I4/mmm Sm2O2Te(103) on P-4m2 AlInP2(100) [zincblende (110)] by r²SCAN+rVV10 → ideal work of separation (W_sep) 0.96 J m-2, shortest film–substrate distance 1.83 Å, interface dipole Δ -1.63 eV
Ni(001)/KCl(001) (rock salt type) by r²SCAN+rVV10 (remark: this method failed a lab check: a work of adhesion's change between two substrates) → separation work 0.50 J m-2, adhesion energy W_ad (capped at twice the metal's surface energy) 0.50 J m-2, wetting angle 146 °
Pr(0001) (P6_3/mmc) on HfSiO4(101) (I4_1/amd) by r²SCAN+rVV10 (remark: this method failed a lab check: work of separation) → ideal work of separation (W_sep) 1.65 J m-2
CsGeI3(11-20) (R3m) on InGaSb2(001) (P-4m2) [zincblende (100)] by r²SCAN+rVV10 → ideal work of separation (W_sep) 0.19 J m-2, shortest film–substrate distance 2.90 Å, interface dipole Δ -0.39 eV